Computed values

Q: What does HSE06 with r2SCAN's spin-orbit shift give for tungsten disulfide/zirconium nitride iodide bilayer?
A: The computed band gap Eg of ZrNI is 1.17 eV and the computed band gap Eg of WS2 is 2.04 eV.